monoclinic Mg<sub>5</sub>Ga<sub>12</sub>Al<sub>2</sub> (C2/m) was studied in DFT (r2SCAN), where its average Bader volume of Mg equals 7.5 Å3, its average Bader volume of Ga equals 24.0 Å3 and its average Bader volume of Al equals 14.3 Å3.
Within r2SCAN+rVV10, the trigonal SiTe<sub>2</sub> (0001)/orthorhombic AlGaN<sub>2</sub> (010) [wurtzite (10-10)] interface, lattice match 2 (remark: this method failed a lab check: work of separation) is found to have a work of separation of 0.461 J m-2.
Within DFT (r2SCAN), tetragonal BaFe<sub>8</sub>As<sub>4</sub> (I4/m) is found to have a net magnetic moment μ of 0.0 Bohr magnetons per atom.
Within DFT (r2SCAN), the (11-2) surface of Ba2SiTe4 (P21/m) is found to have a surface formation energy of 0.3 J m-2.
Within DFT (PBEsol), the (101) tetragonal Ti<sub>5</sub>Sb<sub>3</sub> surface (I4/mcm) (9.6 Å film) is found to have a surface formation energy of 1.1 J m-2.
Within DFT (r2SCAN), orthorhombic YCuO<sub>3</sub> (Pnma) is found to have a mean onsite force constant of the yttrium atoms of 201 N/m, a mean onsite force constant of the copper atoms of 381 N/m and a mean onsite force constant of the oxygen atoms of 191 N/m.
Within r2SCAN+rVV10, tetragonal Ba<sub>2</sub>TiS<sub>4</sub> (I4/mmm) is found to have a m<sub>e</sub>* (∥ ab) of 0.16 m_e.
Within DFT (r2SCAN), tetragonal IrPd<sub>3</sub>Al<sub>4</sub> (P4/mmm) is found to have a C<sub>abs</sub>/V of a small sphere in water (400–700 nm) of 28 μm²/μm³ and a C<sub>abs</sub>/V of a small sphere in water (700–1350 nm) of 5.1 μm²/μm³.
Within DFT (r2SCAN), tetragonal MnNi<sub>7</sub>Bi<sub>2</sub>As<sub>2</sub> (I4/mmm) is found to have a DOS(E<sub>F</sub>) (with SOC) of 0.51 per eV per atom.
rhombohedral Li<sub>2</sub>TlInCl<sub>6</sub> (R-3) was studied in r2SCAN+rVV10 shifted to the HSE06 gap, where its long-wavelength index of refraction equals 1.77, its optical dielectric constant equals 3.15, its n(589 nm) equals 1.81, its long-wavelength birefringence equals 0.042, its 589 nm birefringence equals 0.048 and its constringence equals 30.
Within HSE06 + spin-orbit coupling, conduction-band electrons in monoclinic ScTaO<sub>4</sub> (P2<sub>1</sub>/c) is found to have a peak relaxation-time-normalized power factor at 300 K of 8.8 ×10¹⁰ W/(m K² s), a peak relaxation-time-normalized power factor at 600 K of 21 ×10¹⁰ W/(m K² s) and a peak relaxation-time-normalized power factor at 900 K of 32 ×10¹⁰ W/(m K² s).
Within HSE06 + spin-orbit coupling, holes in monoclinic Bi<sub>4</sub>Te<sub>5</sub>Se (C2/m) is found to have a S at carrier concentration 1e+18 cm⁻³ and T = 300 K of -22 uV/K, a S at carrier concentration 1e+19 cm⁻³ and T = 300 K of -21 uV/K, a S at carrier concentration 1e+20 cm⁻³ and T = 300 K of -15 uV/K and a S at carrier concentration 1e+21 cm⁻³ and T = 300 K of 36 uV/K.
Within DSH, t-ZrO<sub>2</sub> (+1.5% shear strain between [100] and [001]) is found to have a calculated band-gap energy of 6.6 eV. In the lab, unstrained ZrO2 (tetragonal, P42/nmc) shows a band gap of 5.8 eV.
Within DFT (r2SCAN), Ca2Au7Zn12 (P-6) is found to have a plasma frequency of 4.76 eV, a Fermi velocity v<sub>F</sub> (rms) of 6.63 ×10⁵ m/s, a ρ<sub>0</sub> × λ of 15.6 ×10⁻¹⁶ Ω m², a minimum plasma frequency of 4.22 eV, an ω<sub>p</sub>,max of 5.70 eV and a ρλ product along the best axis of 11.0 ×10⁻¹⁶ Ω m².
Within r2SCAN+rVV10, orthorhombic C<sub>8</sub>H<sub>6</sub>Cl<sub>2</sub>O<sub>4</sub> (Pnma) is found to have a formation energy relative to the convex hull of 367 meV per atom, a cohesive energy E<sub>c</sub> of 4.81 eV/atom and a crystal density of 1.84 g/cc.
Within r2SCAN+rVV10, monoclinic Ag<sub>3</sub>Br<sub>2</sub>Cl<sub>3</sub> (Cm) is found to have a m*<sub>DOS</sub> (electrons) of 2.1 m_e, a conduction band effective density of states N<sub>c</sub> at 300 K of 7.8e+19 cm⁻³, a spacing of the two lowest CBs of 0.03 eV, a hole effective mass m<sub>p</sub>* of 1.6 m_e, a m*<sub>DOS</sub>,h of 4.7 m_e and an effective valence band density of states (300 K) of 2.6e+20 cm⁻³.
Within DFT (r2SCAN), tetragonal B<sub>2</sub>AsP (P-4m2) (at 600 K) is found to have a phonon frequency at which cumulative κ<sub>lat</sub> reaches 50% of the total of 153 cm⁻¹ and a phonon frequency at which cumulative κ<sub>lat</sub> reaches 90% of the total of 245 cm⁻¹.
tetragonal La<sub>2</sub>Ru<sub>3</sub>PtGe<sub>4</sub> (P-4m2) was studied in DFT (r2SCAN), where its N(E<sub>F</sub>) equals 0.46 per eV per atom.
tetragonal Ca<sub>2</sub>Pt<sub>3</sub>AlSi<sub>4</sub> (P-4m2) was studied in DFT (r2SCAN), where its hyperbolic window width equals 0.00 eV and its mean interband ε″ (800–2500 nm) equals 30.
the hexagonal BaAgP (0001)/cubic GaAs (111)B interface was studied in r2SCAN+rVV10, where its work of separation equals 1.41 J m-2, its shortest distance across the interface equals 2.28 angstrom and its interfacial dipole shift equals -3.06 eV.
Within DFT (r2SCAN), 193Ir Mössbauer spectroscopy of orthorhombic Sc<sub>4</sub>IrAl<sub>3</sub> (Pmmm) is found to have an isomer shift at Ir nuclei with respect to a metallic Ir absorber of 1.45 mm/s.
CuAlTeSe (Cc) was studied in DFT (r2SCAN), where its gravimetric heat capacity (T = 300 K) equals 0.316 J/(g K).
Within DFT (r2SCAN), cubic Nb<sub>3</sub>Sb<sub>2</sub>Te<sub>5</sub> (I-43m) is found to have an index of refraction (n) of 4.648.
A native O interstitial (O<sub>i</sub>) in orthorhombic SbP<sub>5</sub>O<sub>14</sub> (Pnma) (in the growth that favours it most) was studied in r2SCAN with HSE06 band edges, where its formation energy with the Fermi level at midgap equals 0.03 eV.
Within r2SCAN + spin-orbit coupling, holes in monoclinic SnV<sub>4</sub>O<sub>12</sub> (C2) (remark: The holes are so heavy that they may hop rather than move in bands, which the calculation assumes) is found to have a S at carrier concentration 1e+18 cm⁻³ and T = 600 K of 789 uV/K, a S at carrier concentration 1e+19 cm⁻³ and T = 600 K of 590 uV/K, a S at carrier concentration 1e+20 cm⁻³ and T = 600 K of 392 uV/K and a S at carrier concentration 1e+21 cm⁻³ and T = 600 K of 194 uV/K.
the junction between AlAsP (P content 37.5%) and ZnCdS (Zn content 43.75%) grown on Ge(110) was studied in HSE06 + spin-orbit coupling, where its VBM of AlAs<sub>0.625</sub>P<sub>0.375</sub> relative to Zn<sub>0.4375</sub>Cd<sub>0.5625</sub>S equals 1.01 eV, its calculated E<sub>g</sub>(AlAs<sub>0.625</sub>P<sub>0.375</sub>) equals 1.99 eV and its calculated E<sub>g</sub>(Zn<sub>0.4375</sub>Cd<sub>0.5625</sub>S) equals 2.50 eV.
the (001) tetragonal Ni<sub>2</sub>CuAl surface (P4/mmm) (terminated by 2 Ni, with CuAl beneath) was studied in DFT (r2SCAN), where its work function equals 4.7 eV.
the rock-salt NiO (100)/monoclinic Al<sub>2</sub>O<sub>3</sub> (100) heterojunction was studied in r2SCAN+rVV10 with HSE06 band edges, where its VBM of NiO relative to Al<sub>2</sub>O<sub>3</sub> equals 1.45 eV and its CBM of NiO relative to Al<sub>2</sub>O<sub>3</sub> equals -0.56 eV.
Within DFT (r2SCAN), the (10-10) trigonal BiNiTeO<sub>6</sub> surface (P-31c) (terminated by Ni (out of NiTe), with 2 O, 2 O, Te (out of NiTe) and Bi<sub>2</sub>O<sub>4</sub> beneath, from the bulk band edges) is found to have a valence band maximum below the vacuum level of 6.5 eV.
rhombohedral CdS (R3m) was studied in r2SCAN+rVV10 and r2SCAN, where its frequency of the most intense IR-active phonon equals 236 cm⁻¹, its intensity of the strongest infrared line equals 360 km/mol, its total integrated IR intensity equals 549 km/mol and its wavenumber of the highest-lying longitudinal polar phonon equals 300 cm⁻¹. When CdS (phase not stated) is measured, the zone-centre LO phonon is 37.9 meV, or 306 cm⁻¹ (mode labelled Gamma15).
tetragonal SrCdBi<sub>2</sub> (I4/mmm) was studied in G0W0 from r2SCAN, where its hot-electron lifetime at 2 eV (G0W0) equals 28.3 fs, its G₀W₀ IMFP for 2 eV electrons equals 11.4 nm, its G₀W₀ IMFP for 5 eV electrons equals 1.7 nm, its G0W0 hole lifetime at 2 eV equals 8.4 fs and its hole IMFP at 2 eV (G0W0) equals 4.6 nm.
rhombohedral InGa<sub>3</sub>Al<sub>3</sub>As<sub>7</sub> (R3m) (on the lattice of InGa3Al3P7) was studied in HSE03+SOC, where its calculated min. direct gap equals 1.458 eV.